1. hcp dysprosium, (10-11) facet, Dy-terminated, with Dy beneath: r2SCAN meta-GGA work function 3.1 eV [measured: Dy (A3 (hcp), P63/mmc): work function = 3.09 eV (thermionic)]
2. Nb2PdSi2 (space group P4/mbm), (1 0 0) facet, 19.1 Å film: r2SCAN meta-GGA work function 3.8 eV
3. Fe2Co2Al (space group I4/mmm), (103) surface: r2SCAN meta-GGA work function 4.3 eV
4. Co2Ga2Ge (space group P-3m1), (10-10) facet, Ge-terminated, with CoGa beneath: r2SCAN meta-GGA work function 4.6 eV
5. C4N2Ta3Ti3 (space group P-3m1), (01-14) facet: r2SCAN meta-GGA work function 3.4 eV
6. Ir3La2Mn (space group R-3m), (10-11) facet, Ir-terminated, with La beneath: r2SCAN meta-GGA work function 3.4 eV
7. Au2Er5Sb (space group I4/mcm), (1 1 0) facet, terminated by a half layer of Er, with Au beneath: r2SCAN meta-GGA work function 3.5 eV
8. Fe2Ge2Y (space group I4/mmm), (0 0 1) facet, Y-terminated, with Ge beneath: r2SCAN meta-GGA work function 2.5 eV